r²SCAN+rVV10 run on C10H11N3O3 (Cc) finished: electron mass (along b) = 0.97 m_e, electron mass (along a) = 6.4 m_e